Computed values

We ran r²SCAN+D3(BJ) on C7H4BrNS (No. 4) (under an applied pressure of 3 GPa) and found that its computed smallest valence-to-conduction band gap at the same k-point is 2.314 eV. We ran r2SCAN on Rb3La3NpO8 (No. 166) and found that its m_n* parallel to the (001) plane is 3.0 m₀ and its electron mass parallel to the c-axis is 9.8 m₀. When the Mg 2p level in chalcopyrite MgGeP2 (reference: magnesium, in space group 194) is calculated with r2SCAN, the binding energy with respect to the top of the valence band is 49.12 eV, the core-level ΔE_b is -0.38 eV, the initial-state shift is -1.30 eV and the core-hole screening contribution to the binding energy shift is 0.92 eV. When BaLa2SnO6 (No. 146) (lattice parameters set to SrLa2SnO6 values) is calculated with HSE06, the mean nearest-neighbour distance is 2.163 Å and the average Ba-site bond length (6 nearest neighbors) is 2.609 Å. We ran r²SCAN + SOC on holes in the valence band of GaS (No. 166) and found that its Seebeck coefficient at room temperature and a carrier concentration of 1e+18 cm⁻³ is 491 uV/K, its Seebeck coefficient at room temperature and a carrier concentration of 1e+19 cm⁻³ is 295 uV/K, its Seebeck coefficient at room temperature and a carrier concentration of 1e+20 cm⁻³ is 118 uV/K and its Seebeck coefficient at room temperature and a carrier concentration of 1e+21 cm⁻³ is 26 uV/K. We ran r2SCAN on Ra2AmF8 (No. 12) and found that its electric field gradient V_zz at Ra is -21.9 ×10²¹ V/m² and its quadrupole asymmetry parameter for radium is 0.89. When amorphous Ge44Se35Te21 is calculated with r²SCAN+rVV10 (remark: a learned potential made the glass), the density is 4.98 g cm⁻³. We ran PBEsol on ordered Ba0.875Sr0.125O (No. 187) and found that its mean clamped-ion dielectric constant is 4.600, its mean κ_lat (T = 300 K) is 2.585 W m⁻¹ K⁻¹, its in-plane (⊥ c) lattice thermal conductivity at room temperature is 2.320 W m⁻¹ K⁻¹, its c-axis component of the lattice thermal conductivity tensor at room temperature is 3.116 W m⁻¹ K⁻¹, its mean phonon thermal conductivity κ_ph at room temperature, excluding phonon-isotope scattering is 2.589 W m⁻¹ K⁻¹ and its mean long-wavelength refractive index is 2.145. When double perovskite Sr2NiUO6 is calculated with r²SCAN+U+rVV10, the bulk modulus B_0 is 135 GPa. When CdGe2I6 (C2/m) is calculated with HSE06, the computed smallest valence-to-conduction band gap at the same k-point is 2.983 eV. We ran r2SCAN on SrRh2GeAs (No. 107) and found that its occupation n_4s per As atom is 1.6, its arsenic 4s band centre (filled states only, Fermi level at zero) is -12.16 eV, its occupation n_4p per As atom is 3.7 and its arsenic 4p band centre (filled states only, Fermi level at zero) is -4.39 eV. When ordered AlP0.4As0.6 (No. 119) (under biaxial strain of -1% in the (110) plane) is calculated with GFN1-xTB (tight binding), the strain energy per atom is 1.216 meV atom⁻¹ and the mean in-plane normal stress in the tension-positive convention is -0.918 GPa. We ran r2SCAN on Ba2HoCu3O7 (No. 47) and found that its stiffness matrix element C11 is 243 GPa, its stiffness matrix element C12 is 129 GPa, its stiffness matrix element C13 is 69.3 GPa, its stiffness matrix element C22 is 273 GPa, its stiffness matrix element C23 is 65.9 GPa and its stiffness matrix element C33 is 161 GPa. We ran r²SCAN+U+rVV10 on Tl3MnBr5 (I4/mcm) and found that its convex hull distance ΔE_hull is 26 meV atom⁻¹, its density is 6.30 g cm⁻³ and its formation energy with SOC is -0.982 eV per atom. When Sr16RuSi7O32 (No. 1) is calculated with r²SCAN0, the total magnetic moment per atom is 0.00 μB/atom. When the (100) surface of Rb2PtTe2 (Immm) (8.0 Å film) is calculated with PBEsol, the surface energy is 0.70 J/m^2. We ran r2SCAN on Mg3Ag2Al (Fd-3m) and found that its electric field gradient V_zz at Al is -2.06 ×10²¹ V/m², its quadrupole asymmetry parameter for aluminum is 0.00, its magnitude of e²qQ/h at the Al site is 7.30 MHz and its frequency of the uppermost Al NQR line is 2.19 MHz. When tetragonal BiOBr (P4/nmm) (-1.5% biaxial strain in the (001) plane) is calculated with PBEsol+D3(BJ), the reciprocal of the direction-averaged inverse hole effective mass is 1.058 m₀. We ran PBEsol on CaPdNiP2 (No. 119) (remark: without LO-TO splitting) and found that its ω_max(Γ) is 415 cm⁻¹. When Ni2Co2PtAl5 (No. 12) is calculated with PBEsol, the volume per atom is 12.1 Å3/atom. When Y4Ru7Ge6 (No. 229) is calculated with r2SCAN, the imaginary dielectric function ε_2 (interband only) at 3 eV is 19 and the imaginary dielectric function ε_2 (interband only) at 5 eV is 11. When GdCuIn (No. 189) is calculated with r2SCAN, the magnitude of e²qQ/h at the In site is 127 MHz and the frequency of the uppermost In NQR line is 21.1 MHz. When La6FeCu2 (No. 14) is calculated with r2SCAN, the average Bader volume of La is 31.0 Å³, the average Bader volume of Fe is 22.1 Å³ and the average Bader volume of Cu is 30.4 Å³. When the point defect V_{S}^0 in ZnS (No. 186) (Wyckoff position 2b at (1/3, 2/3, 0.11), in the S-rich limit) is calculated with r2SCAN, the defect formation enthalpy ΔH_f is 4.00 eV.